compound; space group; system; method; remark; result; observed
EuIrSi3; I4mm; -; DFT-r2SCAN; -; "C_V,m at 50 K 29.5 J/(mol K); C_V,m at 100 K 65.5 J/(mol K); C_V,m at 200 K 100.5 J/(mol K); C_V,m at 298 K 112.0 J/(mol K); C_V,m at 600 K 121.5 J/(mol K); C_V,m at 1000 K 123.5 J/(mol K)"; -
ZrTi2Mg2; I4/mmm; -; PBEsol+DMFT; -; Sommerfeld coefficient γ 12.850 mJ/(mol K²); -
magnesium tantalate (MgTa2O6); Pbcn; -; DFT-r2SCAN; -; "C_V,m at 50 K 19.8 J/(mol K); C_V,m at 100 K 61.2 J/(mol K); C_V,m at 200 K 127.8 J/(mol K); C_V,m at 298 K 164.7 J/(mol K); C_V,m at 600 K 205.2 J/(mol K); C_V,m at 1000 K 216.9 J/(mol K)"; -
orthorhombic chromium orthovanadate (CrVO4); Cmcm; -; r²SCAN+U; -; "vibrational contribution to the entropy at 50 K 3.0 J/(mol K); vibrational contribution to the entropy at 100 K 16.2 J/(mol K); vibrational contribution to the entropy at 200 K 55.2 J/(mol K); vibrational contribution to the entropy at 298 K 92.4 J/(mol K); vibrational contribution to the entropy at 600 K 177.0 J/(mol K); vibrational contribution to the entropy at 1000 K 248.4 J/(mol K)"; -
VW; Fd-3m; -; DFT-r2SCAN; -; "lowest optical-branch frequency at the BZ center (negative for an imaginary mode) 192.1 cm⁻¹; α_V/3 (300 K) 5.608 ppm/°C; mode-averaged Grüneisen parameter at T = 300 K 1.622; heat capacity at 300 K under constant pressure 47.50 J/(mol K); entropy at 298.15 K 57.82 J/(mol K)"; -
AgLa7; Fm-3m; -; DFT-r2SCAN; -; "convex hull distance ΔE_hull 79 meV atom⁻¹; crystal binding energy relative to isolated atoms 3.79 eV/atom; Fermi-level density of states 1.19 per eV per atom; γ_band 22.48 mJ/(mol K²); crystallographic density D_x 6.68 g/cm³"; -
Ca2P2S6; P2_1/c; -; DFT-r2SCAN; -; "vibrational contribution to the entropy at 50 K 24 J/(mol K); vibrational contribution to the entropy at 100 K 83 J/(mol K); vibrational contribution to the entropy at 200 K 191 J/(mol K); vibrational contribution to the entropy at 298 K 271 J/(mol K); vibrational contribution to the entropy at 600 K 430 J/(mol K); vibrational contribution to the entropy at 1000 K 554 J/(mol K)"; -
Mg4Rh2AgAu; R-3m; -; DFT-r2SCAN; -; "convex hull distance ΔE_hull 28 meV atom⁻¹; crystal binding energy relative to isolated atoms 3.46 eV/atom; Fermi-level density of states 0.43 per eV per atom; γ_band 8.08 mJ/(mol K²); crystallographic density D_x 7.92 g/cm³; ΔE_f with SOC -0.464 eV/atom"; -
AlV8; I4/mmm; -; DFT-r2SCAN; -; "convex hull distance ΔE_hull 43 meV atom⁻¹; crystal binding energy relative to isolated atoms 4.63 eV/atom; Fermi-level density of states 0.97 per eV per atom; γ_band 20.61 mJ/(mol K²); crystallographic density D_x 5.84 g/cm³"; -
MnGe2Se4; Pnma; -; harmonic phonons (r²SCAN, with PBEsol+U's Born charges); -; "upper edge divided by lower edge of the lowest-frequency gap in the r2SCAN phonon spectrum (set to 1 without a gap) 1.25; zero-point energy (r2SCAN) 25.3 meV atom⁻¹; r²SCAN-calculated S_vib at 298 K 280.0 J/(mol K); molar heat capacity at constant volume at 298 K (harmonic, r²SCAN) 167.3 J/(mol K)"; -
defect chalcopyrite Al2HgSe4; -; -; DFT-r2SCAN; -; "vibrational contribution to the entropy at 50 K 42.7 J/(mol K); vibrational contribution to the entropy at 100 K 101.5 J/(mol K); vibrational contribution to the entropy at 200 K 190.4 J/(mol K); vibrational contribution to the entropy at 298 K 252.0 J/(mol K); vibrational contribution to the entropy at 600 K 368.2 J/(mol K); vibrational contribution to the entropy at 1000 K 456.4 J/(mol K)"; -
NiBi2O6; P42/mnm; (001) surface, 19.5 Å film; PBEsol+DMFT; -; Sommerfeld coefficient γ 23.292 mJ/(mol K²); -
N2H7VO5P; P2_1; -; r²SCAN+U+rVV10; -; "vibrational contribution to the entropy at 50 K 13 J/(mol K); vibrational contribution to the entropy at 100 K 45 J/(mol K); vibrational contribution to the entropy at 200 K 120 J/(mol K); vibrational contribution to the entropy at 298 K 187 J/(mol K); vibrational contribution to the entropy at 600 K 349 J/(mol K); vibrational contribution to the entropy at 1000 K 498 J/(mol K)"; -
RuNiYB2; I-4m2; -; DFT-r2SCAN; -; "convex hull distance ΔE_hull 21 meV atom⁻¹; crystal binding energy relative to isolated atoms 6.07 eV/atom; Fermi-level density of states 0.30 per eV per atom; γ_band 3.55 mJ/(mol K²); crystallographic density D_x 6.96 g/cm³"; -
amorphous Sb18Te52Se30; -; -; r²SCAN+rVV10; a learned potential made the glass; "phonon contribution to the entropy at 300 K 5.93 k_B per atom; energy of zero-point motion 18.4 meV atom⁻¹"; -
Rh4NbZr5; P4/mmm; -; DFT-r2SCAN; -; "convex hull distance ΔE_hull 56 meV atom⁻¹; crystal binding energy relative to isolated atoms 6.31 eV/atom; Fermi-level density of states 0.78 per eV per atom; γ_band 18.4 mJ/(mol K²); crystallographic density D_x 8.79 g/cm³"; -
Al3GaZn2; C2/m; -; DFT-r2SCAN; -; "convex hull distance ΔE_hull 61 meV atom⁻¹; crystal binding energy relative to isolated atoms 2.70 eV/atom; Fermi-level density of states 0.34 per eV per atom; γ_band 4.80 mJ/(mol K²); crystallographic density D_x 4.96 g/cm³"; -
α-germanium monoselenide (GeSe); -; -; r²SCAN+rVV10, harmonic, at constant volume; -; molar heat capacity at constant volume at 298 K (harmonic, r²SCAN) 47.8 J/(mol K); heat capacity = 49.9 J/(mol K) (298 K)
Fe2Mo2V2Si5; Ibam; -; a learned potential, harmonic, on a structure that the potential relaxed and DFT didn't; -; "edge ratio ν_high/ν_low of the lowest-lying vibrational band gap predicted by an ML potential (1 for a gapless spectrum) 1; MLIP zero-point energy E_ZPE 49.9 meV atom⁻¹; vibrational entropy at 298 K from a machine-learning potential 251 J/(mol K)"; -
Zr4C2BiS; P-6m2; -; DFT-r2SCAN; -; "convex hull distance ΔE_hull 3 meV atom⁻¹; crystal binding energy relative to isolated atoms 6.56 eV/atom; Fermi-level density of states 0.31 per eV per atom; γ_band 5.76 mJ/(mol K²); crystallographic density D_x 7.64 g/cm³; ΔE_f with SOC -1.145 eV/atom"; -
Mg2GeO4; Fd-3m; -; a learned potential, quasi-harmonic to first order, at constant pressure, on a structure that the potential relaxed and DFT didn't; -; heat capacity at constant pressure at 300 K by a learned potential 122.5 J/(mol K); -
CuCoLa3; P-1; -; DFT-r2SCAN; -; "convex hull distance ΔE_hull 65 meV atom⁻¹; crystal binding energy relative to isolated atoms 4.12 eV/atom; Fermi-level density of states 0.89 per eV per atom; γ_band 10.55 mJ/(mol K²); crystallographic density D_x 6.58 g/cm³"; -
pentaniobium trisilicide (Nb5Si3); I4/mcm; -; DFT-r2SCAN; -; "convex hull distance ΔE_hull 0.0 meV atom⁻¹; crystal binding energy relative to isolated atoms 6.51 eV/atom; Fermi-level density of states 0.37 per eV per atom; γ_band 7.04 mJ/(mol K²); crystallographic density D_x 7.07 g/cm³"; density = 7.16 g/cm³
LiSrCoF6; P21/c; -; r²SCAN+U; -; "C_V,m at 50 K 38.7 J/(mol K); C_V,m at 100 K 95.4 J/(mol K); C_V,m at 200 K 162.9 J/(mol K); C_V,m at 298 K 190.8 J/(mol K); C_V,m at 600 K 215.1 J/(mol K); C_V,m at 1000 K 220.5 J/(mol K)"; -